First-principles data

KFePuS3 (potassium iron plutonium sulfide) in P21/m by r²SCAN+rVV10 shifted to the HSE06 gap → calculated onset above band gap 0.46 eV, onset of direct absorption at 10 per μm 2.07 eV, efficiency of an ideal solar cell 0.5 μm thick by direct absorption 18.0 %
Cs3VBr7 (cesium vanadium bromide) in P4/mbm by r²SCAN+U+rVV10 shifted to the HSE06 gap → calculated onset above band gap 0.32 eV, onset of direct absorption at 10 per μm 2.04 eV, direct absorption at 589 nm 13 per μm, efficiency of an ideal solar cell 0.5 μm thick by direct absorption 24.5 %
stannite Cu2CdSnTe4 by r²SCAN+rVV10 shifted to the HSE06 gap → calculated onset above band gap 0.03 eV, onset of direct absorption at 10 per μm 1.50 eV, direct absorption at 589 nm 29 per μm, efficiency of an ideal solar cell 0.5 μm thick by direct absorption 22.9 %
Gd4NCl5 in C2/m by r²SCAN shifted to the HSE06 gap → calculated onset above band gap 0.26 eV, onset of direct absorption at 10 per μm 0.52 eV, direct absorption at 589 nm 44 per μm, efficiency of an ideal solar cell 0.5 μm thick by direct absorption 1.9 %
HoP5 in P21/m by r²SCAN shifted to the HSE06 gap (remark: 4f levels left out) → calculated onset above band gap 0.69 eV, onset of direct absorption at 10 per μm 2.31 eV, direct absorption at 589 nm 7.7 per μm, efficiency of an ideal solar cell 0.5 μm thick by direct absorption 11.3 %
CsRh(HF2)F4 in P-1 by r²SCAN shifted to the HSE06 gap → calculated onset above band gap 0.05 eV, onset of direct absorption at 10 per μm 4.85 eV, direct absorption at 589 nm 0.00 per μm, efficiency of an ideal solar cell 0.5 μm thick by direct absorption 4.3 %
NiN2S2 in C2/m by r²SCAN+rVV10 shifted to the HSE06 gap → calculated onset above band gap 0.46 eV, onset of direct absorption at 10 per μm 1.58 eV, efficiency of an ideal solar cell 0.5 μm thick by direct absorption 19.7 %
Cs2Ce2TeS3 in P3m1 by r²SCAN+rVV10 shifted to the HSE06 gap → calculated onset above band gap 0.65 eV, onset of direct absorption at 10 per μm 4.21 eV, direct absorption at 589 nm 0.00 per μm, efficiency of an ideal solar cell 0.5 μm thick by direct absorption 5.5 %
CaTi3(BO3)4 in C2 by r²SCAN+U shifted to the HSE06 gap → calculated onset above band gap 0.00 eV, onset of direct absorption at 10 per μm 1.62 eV, direct absorption at 589 nm 0.00 per μm, efficiency of an ideal solar cell 0.5 μm thick by direct absorption 10.7 %
CaPdGeO5 in C2/c by r²SCAN shifted to the HSE06 gap → calculated onset above band gap 0.29 eV, onset of direct absorption at 10 per μm 2.61 eV, direct absorption at 589 nm 5.2 per μm, efficiency of an ideal solar cell 0.5 μm thick by direct absorption 19.7 %
BiSI in P21/m by r²SCAN shifted to the HSE06 gap + spin-orbit coupling → calculated onset above band gap 0.21 eV, onset of direct absorption at 10 per μm 1.89 eV, direct absorption at 589 nm 18 per μm, efficiency of an ideal solar cell 0.5 μm thick by direct absorption 25.8 %
Rb2RuBr4Cl2 in C2/m by r²SCAN+rVV10 shifted to the HSE06 gap → calculated onset above band gap 0.55 eV, onset of direct absorption at 10 per μm 2.76 eV, direct absorption at 589 nm 0.27 per μm, efficiency of an ideal solar cell 0.5 μm thick by direct absorption 17.8 %
CuCoGeS4 in Imma by r²SCAN shifted to the HSE06 gap → calculated onset above band gap 0.18 eV, onset of direct absorption at 10 per μm 1.77 eV, direct absorption at 589 nm 24 per μm, efficiency of an ideal solar cell 0.5 μm thick by direct absorption 23.8 %
La4Bi2S9 (lanthanum bismuth sulfide) in Pnma by r²SCAN+rVV10 shifted to the HSE06 gap → calculated onset above band gap 0.56 eV, onset of direct absorption at 10 per μm 2.88 eV, direct absorption at 589 nm 0.30 per μm, efficiency of an ideal solar cell 0.5 μm thick by direct absorption 13.7 %
BaUS3 (barium uranium sulfide) in Imma by r²SCAN+rVV10 shifted to the HSE06 gap → calculated onset above band gap 0.23 eV, onset of direct absorption at 10 per μm 2.51 eV, direct absorption at 589 nm 0.00 per μm, efficiency of an ideal solar cell 0.5 μm thick by direct absorption 14.6 %
Rb2Yb2BiP in P4mm by r²SCAN+rVV10 shifted to the HSE06 gap → calculated onset above band gap 0.10 eV, onset of direct absorption at 10 per μm 1.69 eV, direct absorption at 589 nm 28 per μm, efficiency of an ideal solar cell 0.5 μm thick by direct absorption 30.6 %
CsCmTe2 in R-3m by r²SCAN+rVV10 shifted to the HSE06 gap → calculated onset above band gap 0.18 eV, onset of direct absorption at 10 per μm 2.75 eV, direct absorption at 589 nm 0.52 per μm, efficiency of an ideal solar cell 0.5 μm thick by direct absorption 17.5 %
Nb3I7Cl in P3m1 by r²SCAN+rVV10 shifted to the HSE06 gap → calculated onset above band gap 0.12 eV, onset of direct absorption at 10 per μm 1.42 eV, direct absorption at 589 nm 3.1 per μm, efficiency of an ideal solar cell 0.5 μm thick by direct absorption 27.9 %
SrLaAuSeS2 in Cmcm by r²SCAN+rVV10 shifted to the HSE06 gap → calculated onset above band gap 0.07 eV, onset of direct absorption at 10 per μm 3.26 eV, direct absorption at 589 nm 0.00 per μm, efficiency of an ideal solar cell 0.5 μm thick by direct absorption 12.1 %
K2HgNpCl6 (potassium mercury neptunium chloride) in R3 by r²SCAN+rVV10 shifted to the HSE06 gap → calculated onset above band gap 0.05 eV, onset of direct absorption at 10 per μm 3.75 eV, direct absorption at 589 nm 0.00 per μm, efficiency of an ideal solar cell 0.5 μm thick by direct absorption 6.9 %
NaAg5F8 in C2 by r²SCAN shifted to the HSE06 gap → calculated onset above band gap 0.11 eV, onset of direct absorption at 10 per μm 1.71 eV, efficiency of an ideal solar cell 0.5 μm thick by direct absorption 26.7 %
stannite Ag2CdGeSe4 in I-42m by r²SCAN+rVV10 shifted to the HSE06 gap → calculated onset above band gap 0.02 eV, onset of direct absorption at 10 per μm 2.10 eV, direct absorption at 589 nm 10 per μm, efficiency of an ideal solar cell 0.5 μm thick by direct absorption 27.5 %
SmSF in P4/nmm by r²SCAN shifted to the HSE06 gap (remark: 4f levels left out) → calculated onset above band gap 0.46 eV, onset of direct absorption at 10 per μm 4.59 eV, direct absorption at 589 nm 0.00 per μm, efficiency of an ideal solar cell 0.5 μm thick by direct absorption 10.1 %
Rb2PbZrSe4 in P2/m by r²SCAN+rVV10 shifted to the HSE06 gap → calculated onset above band gap 0.84 eV, onset of direct absorption at 10 per μm 2.23 eV, direct absorption at 589 nm 4.8 per μm, efficiency of an ideal solar cell 0.5 μm thick by direct absorption 13.2 %